Calculated properties

- (0 0 1) Ba3Gd2O7 surface (I4/mmm), outermost layer O, subsurface Ba: DFT (r2SCAN) work function 4.07 eV
- (11-21) hexagonal Ni3N surface, outermost layer N, subsurface 3 Ni: DFT (r2SCAN) work function 5.23 eV
- (1 1 0) Y4PdGa12 surface (Im-3m), outermost layer 2 Ga, subsurface Y2Ga2: DFT (r2SCAN) work function 4.00 eV
- (0 0 1) MnRhSb6 surface (C2/m): DFT (r2SCAN) work function 4.51 eV
- (2 2 1) PaRu3B surface (Pm-3m): DFT (r2SCAN) work function 4.19 eV
- (0 0 1) LaSbS surface (P4/nmm), outermost layer S, subsurface La: r2SCAN+rVV10 work function 4.44 eV
- (10-10) Ti2GaN surface (P63/mmc), outermost layer a half layer of N, subsurface Ti2Ga: DFT (r2SCAN) work function 4.35 eV
- (1 1 0) Li23Sr6 surface (Fm-3m), outermost layer a half layer of Li, subsurface 2 Sr: DFT (r2SCAN) work function 2.85 eV